Q: What does r2SCAN+rVV10 give for cubic CrKTe₂ [Fd3̄m]?
A: The modulus of elasticity in shear is 25 GPa and the modulus of elasticity is 63 GPa.

Task: estimate the DFT (r2SCAN) result for orthorhombic SnRhAuSe₃ [Cmcm].
Answer: modulus of elasticity in shear 19.9 GPa, modulus of elasticity 54.6 GPa, negative ratio of transverse to axial strain 0.37, density 7.89 g/cm³, B 69.2 GPa and elastic anisotropy (universal index) 1.7